* Mg3ZnO4 (P4/mmm): r²SCAN shifted to the HSE06 gap energy at which direct absorption first reaches 1 per micrometre 5.40 eV, theoretical absorption edge offset above Eg 0.87 eV, energy at which direct absorption first reaches 10 per micrometre 5.95 eV, optical absorption coefficient for vertical transitions at a wavelength of 589 nm 0.00 per μm, ideal solar cell efficiency η (thickness L = 0.5 μm, direct absorption) 0.0 %